According to MS-B86bl, Nb₂MnVPt₄ (space group Cmmm) (remark: another spin order may be lower) has a total spin moment of 3.61 μB/formula unit.